Calculated properties

Crystal  Symmetry  Method  Unit-cell volume [Å³]  Number of formula units Z
Pb3SnTe4  Cmmm  GFN1-xTB (tight binding)  461.2  2